Simulation summary

compound; symmetry; case; lab value; functional; remark; result
Pt2SiSnTi2; #6; vacancy on the tin sublattice, Wyckoff site 1b, x = 0.37, y = 0.5, z = 0.62; -; r2SCAN with HSE06 band edges; further charges may be stable; "(−/2−) CTL above the VBM 0.94 eV; (−/2−) CTL below the CBM 0.49 eV"
CdTe; P6422; Ag on Cd's site; CdTe (F-43m): defect level above the valence band 107.5 meV (for Ag, acceptor, Cd site, photoluminescence), defect level above the valence band 108 meV (for Ag, acceptor); r2SCAN+rVV10 with HSE06 band edges; -; "(0/−) CTL above the VBM 0.01 eV; (0/−) CTL below the CBM 0.91 eV"
delta-GeS2; #142; germanium self-interstitial; -; r2SCAN+rVV10 with HSE06 band edges; further charges may be stable; "(2+/0) CTL above the VBM 1.50 eV; (2+/0) CTL below the CBM 1.85 eV"
GaInO4Zn; #10; complex formed by a vacancy on the zinc sublattice and substitutional tungsten on the indium site, ordered alloy structure; -; PBE0; -; "(2+/+) CTL above the VBM 0.75 eV; (+/0) CTL above the VBM 3.13 eV"
CsCuS4; #19; substitutional bromine on the sulfur site, on the 4a site, fractional coordinates 0.18, 0.9, 0.1; -; hybrid DFT (HSE06); -; "(+/0) CTL above the VBM 0.58 eV; (+/0) CTL below the CBM 2.26 eV; (0/−) CTL above the VBM 1.20 eV; (0/−) CTL below the CBM 1.65 eV"
AlO6TeY; #163; substitutional fluorine on the oxygen site; -; hybrid DFT (HSE06); further charges may be stable; "(+/−) CTL above the VBM 3.71 eV; (+/−) CTL below the CBM 1.92 eV"
Gd2S3-type O3Y2; -; oxygen self-interstitial; -; DD-RSH-CAM; further charges may be stable; "(0/2−) CTL above the VBM 2.41 eV; (0/2−) CTL below the CBM 2.97 eV"
a-Hf18.18Si18.18O45.45N18.18; -; nitrogen self-interstitial, site average; -; hybrid DFT (HSE06); "this method failed its lab check in oxides; a learned potential made the glass; often metastable"; "(−/2−) CTL above the VBM 2.77 eV; (−/2−) CTL below the CBM 1.61 eV"
α-quartz O2Si; #154; complex formed by a vacancy on the silicon sublattice and substitutional arsenic on the silicon site; -; PBE0; "As_Si–v_Si(-1) has rearranged away from the named sites; the host may rearrange around As_Si–v_Si(-1)"; (0/−) CTL above the VBM 3.67 eV
Cl2Hg3Se2; #199; substitutional fluorine on the selenium site; -; r2SCAN+rVV10 with HSE06 band edges; -; "(+/−) CTL above the VBM 2.00 eV; (+/−) CTL below the CBM 0.89 eV"
amorphous HfO2; -; interstitial O, mean over sites; -; hybrid DFT (HSE06); "this method failed its lab check; a learned potential made the glass"; "(+/0) CTL above the VBM 0.96 eV; (+/0) CTL below the CBM 4.66 eV; (0/−) CTL above the VBM 2.18 eV; (0/−) CTL below the CBM 3.43 eV; (−/2−) CTL above the VBM 1.49 eV; (−/2−) CTL below the CBM 4.13 eV"
Os2Si3; Pbcn; Ga on Si's site, site 8d at 0.13 0.4 0.4; -; hybrid DFT (HSE06); -; "(0/−) CTL above the VBM 0.00 eV; (0/−) CTL below the CBM 1.42 eV"
Au3O6Sc; #2; substitutional nitrogen on the oxygen site, Wyckoff position 2i (0.32, 0.65, 0.67); -; r2SCAN with HSE06 band edges; -; "(+/0) CTL above the VBM 0.30 eV; (+/0) CTL below the CBM 2.23 eV; (0/−) CTL above the VBM 2.05 eV; (0/−) CTL below the CBM 0.49 eV"
O6WY2; #19; substitutional nitrogen on the oxygen site, on the 4a site, fractional coordinates 0.18, 0.64, 0.82; -; r2SCAN with HSE06 band edges; further charges may be stable; "(0/−) CTL above the VBM 2.15 eV; (0/−) CTL below the CBM 2.83 eV"
ErNaS2; #166; substitutional magnesium on the sodium site; -; hybrid DFT (HSE06); "further charges may be stable; 4f levels left out"; "(+/0) CTL above the VBM 3.20 eV; (+/0) CTL below the CBM 0.05 eV"
B6CaHfO18Sr6; #148; substitutional beryllium on the boron site; -; hybrid DFT (HSE06); -; "(+/−) CTL above the VBM 1.50 eV; (+/−) CTL below the CBM 4.96 eV"
GeSb2Te4; #160; substitutional fluorine on the tellurium site, on the 3a site, fractional coordinates 0, 0, 0.44; -; r2SCAN+rVV10 with HSE06 band edges; further charges may be stable; "(+/−) CTL above the VBM 0.06 eV; (+/−) CTL below the CBM 0.34 eV"
As3Be2Ge2P; #5; substitutional oxygen on the arsenic site, 4c lattice site at (0.25, 0.24, 0.22) in reduced coordinates; -; hybrid DFT (HSE06); -; "(+/0) CTL above the VBM 0.02 eV; (+/0) CTL below the CBM 1.31 eV; (0/−) CTL above the VBM 0.65 eV; (0/−) CTL below the CBM 0.68 eV; (−/2−) CTL above the VBM 1.26 eV; (−/2−) CTL below the CBM 0.07 eV"
rock-salt CaSe; #225; substitutional yttrium on the calcium site; -; r2SCAN+rVV10 with HSE06 band edges; -; "(+/0) CTL above the VBM 2.92 eV; (+/0) CTL below the CBM 0.05 eV"
N2OZr2; #1; substitutional cobalt on the zirconium site, on the 1a site, fractional coordinates 0.53, 0.27, 0.33; -; r2SCAN with HSE06 band edges; -; "(−/2−) CTL above the VBM 1.50 eV; (−/2−) CTL below the CBM 1.15 eV; (2−/3−) CTL above the VBM 2.42 eV; (2−/3−) CTL below the CBM 0.23 eV"
MgMoO6Te; #18; substitutional chromium on the magnesium site; -; r2SCAN+rVV10 with HSE06 band edges; further charges may be stable; "(3+/+) CTL above the VBM 0.68 eV; (3+/+) CTL below the CBM 3.51 eV; (+/0) CTL above the VBM 3.58 eV; (+/0) CTL below the CBM 0.61 eV"
a-Hf16.67Si16.67O66.67; -; substitutional sulfur on the hafnium site, site average; -; DFT (r2SCAN); "the same calculation in HSE06 failed its lab check; a learned potential made the glass"; "(2+/+) CTL above the VBM 2.29 eV; (+/0) CTL above the VBM 0.36 eV; (0/−) CTL above the VBM 3.19 eV; (2+/0) CTL above the VBM 1.32 eV"
Ag2HgS4Sn; #121; vacancy on the sulfur sublattice; -; hybrid DFT (HSE06); further charges may be stable; "(2+/0) CTL above the VBM 0.36 eV; (2+/0) CTL below the CBM 0.60 eV"
GaN; -; complex formed by substitutional zinc on the gallium site and substitutional indium on the gallium site; -; hybrid DFT (HSE06); -; "(0/−) CTL above the VBM 0.39 eV; (0/−) CTL below the CBM 2.81 eV"